r2SCAN+rVV10 gives CsFH3O3P [P21/c, #14] a V_zz at the Cs nucleus of -4.86 ×10²¹ V/m², a η_Q(Cs) of 0.92, a Cs quadrupolar coupling constant C_Q (absolute value) of 0.403 MHz, a Cs NQR frequency ν_NQR (highest line) of 0.078 MHz, a V_zz at the P nucleus of 3.54 ×10²¹ V/m² and a η_Q(P) of 0.17.